First-principles data

Compound  Space group  Functional  DOS at EF [per eV per atom]
FeRh4Zn2Ga  P4/mmm  r2SCAN  0.33
orthorhombic Mg2Pd3Au  Cmmm, no. 65  r2SCAN  0.24
rhombohedral Na4MnSn3S8  R-3m, no. 166  r2SCAN  0.28
YSn2  Cmmm  r2SCAN  0.37
hexagonal Ba2PtAuAs2  P-6m2, no. 187  r2SCAN+rVV10  0.26
SrLa5Sn3  P63/mcm  r2SCAN  0.53
rhombohedral Pu7GeBr12  R-3, no. 148  r2SCAN+U  0.68
monoclinic MnCu6Ga2  C2/m, no. 12  r2SCAN  0.27
La3Nb2P2N4  I4/mmm  r2SCAN  0.20
monoclinic Ba4Rh3O10  P21/c, no. 14  r2SCAN  0.26
MgPd3As2  C2/m  r2SCAN  0.32
Zr3FeAl3Ge2  P-62m  r2SCAN  0.46
tetragonal FePd12Cu3  P4/mmm, no. 123  r2SCAN  0.95
Ba3Ni2Sb4  C2/m  r2SCAN+rVV10  0.50
hexagonal LaZr3N4  P63/mmc, no. 194  r2SCAN  0.31
CaPdGa4  Cmcm  r2SCAN  0.30